Q: What does DFT (LDA) give for BaPb2Te3 (barium lead telluride) (space group P-3m1)?
A: The unit cell volume (6 atoms) is 211.8 Å³.

Q: What does GFN1-xTB (tight binding) give for GaIn3N4 (gallium indium nitride) (space group Pm)?
A: The unit-cell volume (8 atoms) is 128.8 Å³.

Q: What does PET-OMAD-S (machine-learned potential) give for HfZrAuAg intermetallic (space group P4mm)?
A: The unit cell volume (Z = 1) is 76.23 Å³.

Q: What does DFT-PBE give for KFe2F7 (potassium iron fluoride) (space group Immm)?
A: The conventional cell volume is 614.0 Å³ and the number of formula units Z is 4.

Q: What does rigid-ion Morse (force field) give for dizinc titanate (Zn2TiO4) (space group P-3m1)?
A: The unit-cell volume is 159.5 Å³, the number of atoms in the cell is 14 and the volume per atom is 11.39 Å³.

Q: What does r2SCAN+rVV10 give for KS6 (potassium sulfide) (space group P1)?
A: The volume of the unit cell (Z = 4) is 768.3 Å³ and the volume per atom is 27.44 Å³.

Task: estimate the DFT-PBE result for IrPt intermetallic (space group P4/mmm).
Answer: conventional cell volume (Z = 1) 30.10 Å³

Q: What does DFT-PBEsol give for RuAl2 intermetallic (space group I4/mmm) (remark: doubtful: it relaxed to a cell whose proportions differ from the given one's by over 8%)?
A: The volume of the unit cell is 82.07 Å³, the number of atoms in the cell is 6 and the volume per atom is 13.68 Å³.

Task: estimate the PET-MAD-S 1.6 (machine-learned potential) result for GeSi5 (space group Imm2).
Answer: unit cell volume 246.7 Å³ and number of formula units Z 2

Task: estimate the DFT-HSE06 result for CrIr5 intermetallic (space group Cmmm).
Answer: cell volume (12 atoms) 166.4 Å³

Task: estimate the r2SCAN+rVV10 result for lithium iron phosphate hydroxide (LiFe(PO4)(OH)) (space group P-1).
Answer: cell volume V 172.4 Å³ and number of formula units Z 2

Q: What does DFT-PBEsol give for Hf4MoC2N3 (space group I4mm)?
A: The volume of the unit cell (Z = 2) is 226.8 Å³ and the volume per atom is 11.34 Å³.

Q: What does DFT-r2SCAN give for Cu7MnFe10O24 (copper manganese iron oxide) (space group C2/m)?
A: The cell volume V is 874.4 Å³ and the number of formula units Z is 2.

Q: What does DFT-r2SCAN give for PdPtSn2 (space group Pmn21)?
A: The unit cell volume is 156.4 Å³ and the number of formula units Z is 2.

Q: What does BLYP give for Si5Ge7 (space group Cm)?
A: The cell volume (24 atoms) is 574.6 Å³.

Q: What does MACE-MPA-0 (machine-learned potential) give for MgZnSiO4 (space group Imma)?
A: The volume of the unit cell is 284.8 Å³, the number of atoms in the cell is 28 and the volume per atom is 10.17 Å³.

Task: estimate the AM05 result for orthorhombic dinickel silicide.
Answer: conventional cell volume 126.6 Å³ and number of formula units Z 4

Q: What does PET-OMat-S (machine-learned potential) give for Al2BP3 (space group P3m1)?
A: The unit cell volume (Z = 1) is 106.8 Å³.

Q: What does DFT-PBEsol give for RhPdZnGa intermetallic (space group P4mm)?
A: The cell volume V is 54.31 Å³ and the number of formula units Z is 1.

Task: estimate the DFT-r2SCAN result for KCrN2 (potassium chromium nitride) (space group R32).
Answer: unit cell volume (hexagonal axes) 369.1 Å³, number of atoms in the cell 24 and volume per atom 15.38 Å³

Task: estimate the DFT-r2SCAN result for Ba9In3N2 (barium indium nitride) (space group P63/mmc).
Answer: conventional cell volume 1088 Å³ and number of atoms in the cell 28

Q: What does CHGNet 0.3.0 (machine-learned potential) give for InGaO3 (indium gallium oxide) (space group R-3)?
A: The cell volume (hexagonal axes) is 347.7 Å³ and the number of atoms in the cell is 30.

Task: estimate the DFT-r2SCAN result for RaAgO2 (space group P4/mmm).
Answer: unit-cell volume (4 atoms) 71.40 Å³ and volume per atom 17.85 Å³

Q: What does DFT-HSE06 give for Ti2MoRuN4 (titanium molybdenum ruthenium nitride) (space group P-6m2)?
A: The cell volume V is 77.46 Å³ and the number of formula units Z is 1.